Crystal & Space group & Method & Result \\
\hline
Zr$_4$NiGa & I422 & r2SCAN & unit cell volume 231.6 Å³; number of formula units Z 2 \\
P2O5 & Fdd2 & r2SCAN & volume of the unit cell (Z = 8) 708.4 Å³ \\
YSc3O6 & Ia-3 & HSE06 & volume of the unit cell 1006 Å³; number of formula units Z 8 \\
ScGe$_2$TaO$_6$ & Fm$\bar{3}$m & AM05 & unit cell volume (40 atoms) 509.0 Å³ \\